r²SCAN predicts that Sr<sub>3</sub>Sn<sub>4</sub> in Immm, No. 71 has an average net Bader charge per Sr atom of 1.36 e and an average net Bader charge per Sn atom of -1.02 e.
r²SCAN gives LiAgNp<sub>2</sub>O<sub>2</sub>Te<sub>2</sub> in P-4m2, No. 115 an average net Bader charge per Li atom of 0.88 e, an average net Bader charge per Ag atom of -0.03 e, an average net Bader charge per Np atom of 2.00 e, an average net Bader charge per O atom of -1.36 e and an average net Bader charge per Te atom of -1.07 e.
r2SCAN+rVV10 predicts that Rb<sub>4</sub>CuAgP<sub>2</sub> in C2/m, No. 12 has an average net Bader charge per Rb atom of 0.72 e, an average net Bader charge per Cu atom of -0.08 e, an average net Bader charge per Ag atom of -0.23 e and an average net Bader charge per P atom of -1.29 e.
r²SCAN gives VOs in Pm-3m, No. 221 an average net Bader charge per V atom of 1.22 e and an average net Bader charge per Os atom of -1.22 e.
r²SCAN gives HfZr<sub>2</sub>Ni<sub>4</sub>P<sub>4</sub> in Pm, No. 6 an average net Bader charge per Hf atom of 1.75 e, an average net Bader charge per Zr atom of 1.64 e, an average net Bader charge per Ni atom of -0.12 e and an average net Bader charge per P atom of -1.13 e.
r2SCAN+rVV10 predicts that C<sub>9</sub>H<sub>10</sub>BF<sub>4</sub>NO<sub>2</sub> in P-1, No. 2 has an average net Bader charge per C atom of 0.20 e, an average net Bader charge per H atom of 0.28 e, an average net Bader charge per B atom of 2.52 e, an average net Bader charge per O atom of -1.23 e, an average net Bader charge per N atom of -1.18 e and an average net Bader charge per F atom of -0.86 e.
r²SCAN predicts that Sc<sub>3</sub>CoNi<sub>8</sub> in R3m, No. 160 has an average net Bader charge per Sc atom of 1.54 e, an average net Bader charge per Co atom of -0.04 e and an average net Bader charge per Ni atom of -0.57 e.
r²SCAN predicts that Nb<sub>8</sub>C<sub>3</sub>N<sub>2</sub> in C2/m, No. 12 has an average net Bader charge per Nb atom of 1.14 e, an average net Bader charge per C atom of -1.87 e and an average net Bader charge per N atom of -1.75 e.